- Sr2GaTaO6 (strontium gallium tantalate) (space group I4/m, tetragonal): derived from HSE06, and from the study of self-trapping (r2SCAN, with the carrier's self-interaction removed), with any spin-orbit correction computed self-trapped electron level above the VBM (any SOC correction included in the gap) 4.06 eV